Simulation summary

Task: estimate the PBEsol result for Lu2Sc2Co [Pbcm].
Answer: density 7.55 g/cm³ and states at Fermi level 1.57 per eV per atom

Q: What does PBEsol give for MgGa2 [Imma]?
A: The density is 4.95 g/cm³ and the states at Fermi level is 0.35 per eV per atom.

Q: What does PBEsol give for zinc-blende aluminum phosphide [F-43m] (+1% uniaxial strain along [001])?
A: The density is 2.343 g/cm³, the mean distance to the nearest neighbour is 2.372 Å, the shortest distance from Al to its first shell of neighbours is 2.372 Å, the longest distance from Al to its first shell of neighbours is 2.372 Å and the mean transverse strain is -0.337 %.
Experimentally, unstrained AlP (cubic, F-43m) has a density of 2.4 g/cm³ (300 K).

Task: estimate the r2SCAN result for beta-silver bismuth selenide.
Answer: density 7.93 g/cm³, energy above competing phases -2 meV/atom and cohesive energy 2.87 eV/atom
When AgBiSe2 (room-temperature phase, hexagonal, P-3m1) is measured, the density is 7.94 g/cm³ (298 K, X-ray).

Q: What does r2SCAN+rVV10 give for Na2PdI4 [P21/m] (no spin)?
A: The density is 4.31 g/cm³ and the cohesive energy is 2.65 eV/atom.

Q: What does r2SCAN+rVV10 give for tin selenide [I4mm]?
A: The density is 6.08 g/cm³ and the cohesive energy is 3.52 eV/atom.
As measured, SnSe (Pnma) has a cohesive energy of 3.21 eV per atom (heats of formation). As measured, SnSe (orthorhombic, Pnma) has a density of 6.179 g/cm³ (300 K).

Q: What does r2SCAN+rVV10 give for CsZnP [P63/mmc]?
A: The density is 4.58 g/cm³, the energy above competing phases is -79 meV/atom and the cohesive energy is 2.55 eV/atom.

Task: estimate the r2SCAN result for ThMn4As4 [P2/m].
Answer: density 5.87 g/cm³ and cohesive energy 4.02 eV/atom

Task: estimate the r2SCAN result for PmTaO4 [P21/c].
Answer: density 8.26 g/cm³ and energy above competing phases 19 meV/atom

Task: estimate the r2SCAN result for Sc2RuZn3 [R-3m].
Answer: density 6.63 g/cm³, energy above competing phases 6 meV/atom, cohesive energy 3.59 eV/atom and states at Fermi level 0.56 per eV per atom

Task: estimate the PBEsol result for LiAlF4 [P21/c].
Answer: density 3.09 g/cm³

Q: What does r2SCAN+rVV10 give for BaCu2Se2 [Pnma]?
A: The density is 6.59 g/cm³, the energy above competing phases is -6 meV/atom and the cohesive energy is 4.24 eV/atom.